DFT results

CsCl-type RbI; derived from r²SCAN and from the RPA on the volume (on PBEsol's orbitals); relative shrinkage in the random-phase approximation (RPA) 3.7 %